- AcPd$_{2}$Al [Cmcm]: r2SCAN enthalpy of formation -0.72 eV atom⁻¹
- ordered Mg$_{0.5}$Zn$_{0.5}$O [R$\bar{3}$m], +4.5% biaxial strain parallel to (0001): r²SCAN+D3(BJ) volume per atom 10.0 A^3/atom